Calculated properties

- NiPtGeSi in Pmn2₁: SevenNet-0 (machine-learned potential) unit cell volume (Z = 2) 116.1 Å³
- Ta₂NbN₃ in P-62m: PET-OMat-S (machine-learned potential) unit cell volume (6 atoms) 66.05 Å³
- Hf₄CoGa in P4/mcc: r2SCAN unit cell volume 225.6 Å³, number of formula units Z 2
- In₄Se₃ in Pnnm: r2SCAN+rVV10 unit cell volume 777.8 Å³, number of formula units Z 4, volume per atom 27.78 Å³
- HfPtSi₂ in Pmn2₁: PET-OMat-S (machine-learned potential) unit cell volume 125.3 Å³, number of formula units Z 2
- Pb₃HfMn₂O₉ in P-3m1: r2SCAN unit cell volume 181.5 Å³, number of formula units Z 1, volume per atom 12.10 Å³
- La2Y4Sn3O2 in I4/mmm: MACE-MPA-0 (machine-learned potential) unit cell volume 569.0 Å³, number of formula units Z 2
- HfTiAg₂Ge₄ in P4mm: r2SCAN unit cell volume 137.2 Å³, number of formula units Z 1, volume per atom 17.15 Å³
- NaCl-type InAs: OFR2 unit cell volume 180.4 Å³, number of atoms in the cell 8
- HfNi₄Cd in F-43m: PBEsol unit cell volume 311.5 Å³, number of atoms in the cell 24
- Ba₂ZnZrS₅ in Pnma: r2SCAN unit cell volume 910.8 Å³, number of atoms in the cell 36
- TaNb2Al in P4/mmm: PET-MAD-S 1.6 (machine-learned potential) unit cell volume 70.14 Å³, number of formula units Z 1